Calculated properties

r²SCAN+U predicts that CuPdO2 in P42/mmc has a magnetization M of 0.00 Bohr magnetons per atom.
r²SCAN+DMFT at 600 K with a fixed double counting, paramagnetic gives Mn3Fe3Ga2 intermetallic in Pmmm a band gap of the paramagnetic state from DMFT of 0.0 eV, a largest equal-time local moment along one axis in DMFT of 3.16 μ_B and a maximum persistent local moment μ_loc (one Cartesian component, paramagnetic DMFT) of 2.76 μ_B.
DFT (r2SCAN) predicts that YCo2In intermetallic in Pmma has an average volume per atom of 18.2 Å³ per atom.
r²SCAN+rVV10 gives Fm-3m YH2(111) on P-3m1 MgCl2(0001) (remark: this method failed a lab check: work of separation) a work of separation W_sep of 0.314 J/m^2.
r²SCAN+U gives Mg6ZnCoO8 (magnesium zinc cobalt oxide) in P4/mmm an avg. Bader vol. (Mg) of 4.5 Å³, an avg. Bader vol. (Zn) of 8.3 Å³, an avg. Bader vol. (Co) of 8.7 Å³ and an avg. Bader vol. (O) of 13.3 Å³.
DFT (r2SCAN) gives CaFeO4 (calcium iron oxide) in I41/a a bulk modulus B of 88 GPa.
DFT (r2SCAN) predicts that the (101) surface of SrCa2Zn3 in P4/mmm (10.5 Å film) has a calculated band gap of 0.00 eV.
DFT (LDA) predicts that a (001)-oriented CrB-type YSi surface (17.1-Å-thick slab) has a calculated band gap of 0.00 eV. Experimentally, bulk YSi (Cmcm) has a band gap of 0 eV (metallic, no gap).
DFT (r2SCAN) predicts that V2CH in R-3m has a bulk modulus B of 243 GPa.
r²SCAN+rVV10 with HSE06 band edges predicts that R-3 CaSnF6(01-12) on R-3m B6As(01-12) has a valence band offset (film relative to the substrate) of -4.86 eV and a conduction band offset (film relative to the substrate) of -0.285 eV.
DFT (r2SCAN) gives the (150) face of NbWB (niobium tungsten boride) in Cmcm a WF of 4.66 eV.
r²SCAN+rVV10 predicts that Fr2KBr3 (francium potassium bromide) in P-3m1 has an energy separation between the two highest valence bands of 0.00 eV.
DFT (r2SCAN) predicts that Cu3Si (copper silicide) in Imm2 has a ħω_p,a of 7.6 eV, a Drude plasma frequency along b of 7.2 eV and an ω_p (E ∥ c) of 7.1 eV.
HSE06 + spin-orbit coupling gives a ZnCdTe (Zn fraction 0.1875)/Zn0.5Cd0.3125Mg0.1875Te heterostructure, strained to Zn0.125Cd0.875Te (001) a conduction band offset (second layer relative to the first layer) of 0.307 eV, a valence band offset (first layer relative to the second layer) of 0.0363 eV, a calculated bandgap of the first layer of 1.33 eV and a calculated bandgap of the second layer of 1.67 eV.
r²SCAN+rVV10 gives Nd5AsTe4 in I4/mmm (remark: 4f moments left out) a magnetization M of 0.00 Bohr magnetons per atom.
hybrid DFT (HSE06) gives B7N4P3 in I-4m2 a calculated direct band gap of 1.671 eV.
r²SCAN+rVV10 predicts that amorphous Ge0.37Sb0.24S0.39 (remark: a learned potential made the glass) has a mass density (ρ) of 4.365 g cm⁻³, a Young's modulus (Y) of 33.959 GPa, an average coordination number of 3.007, an average bond length of 2.483 Å and an E_form of -0.090 eV per atom.
DFT (r2SCAN) gives Sc3NiAl5 intermetallic in P-62m a main component V_zz of the EFG tensor at Sc of -1.78 ×10²¹ V/m², a η of the EFG at Sc of 0.33, a magnitude of C_Q(Sc) of 9.45 MHz, a max. NQR freq. (Sc) of 2.00 MHz, a main component V_zz of the EFG tensor at Ni of 0.21 ×10²¹ V/m² and a η of the EFG at Ni of 0.00.
r²SCAN+D3(BJ) gives 3R-WS2 in R3m (uniaxial strain ∥ [1-100]: +1.2%) a lattice constant a of 3.197 Å, a unit cell dimension c of 18.51 Å, a calculated density of 7.593 g cm⁻³, an average nearest-neighbor distance ⟨d_NN⟩ of 2.405 Å, a distance from tungsten to the closest atom in its first coordination shell of 2.405 Å and a distance from tungsten to the furthest atom in its first coordination sphere of 2.416 Å. Measurements on unstrained WS2 (3R, R3m) find a = 3.16, c = 18.45 Å and a density of 7.73 g/cm³.
mBEEF gives VCrIr3Ni3 intermetallic in P-6m2 an electronic DOS in a window of about ±0.2 eV centered on the Fermi energy of 0.841 states/eV per atom, an electron spin polarization in an energy window around E_F of 36.62 % and a maximum site-projected spin moment of 2.539 μ_B.
DFT (PBEsol) gives Ag3CuIn2 intermetallic in Pm (shear strain of +0.75% between the [001] and [010] directions) a lowest optical phonon frequency at Γ (imaginary shown as negative) of 60.28 cm-1.
r²SCAN+U+rVV10 gives a (0001)-oriented CdCl2-type NiI2 surface (I termination above Ni) a m_loc of the uppermost Ni sites of 1.52 μ_B.
DFT (r2SCAN) predicts that NiAs-type TiS (at a temperature of 600 K) (remark: metallic, and in good metals electrons carry most of the heat; by r2SCAN, their part is 14 W/(m K) at 300 K; the lattice part leaves out scattering by electrons, so may be too high) has an a-axis phonon thermal conductivity κ_ph of 9.9 W/m-K, a lattice thermal conductivity κ_l in the b direction of 9.9 W/m-K and a κ_ph ∥ c of 15 W/m-K.
r²SCAN+rVV10 predicts that InTa4Te6Se2 in Imm2 has a magnetization of 0.034 T.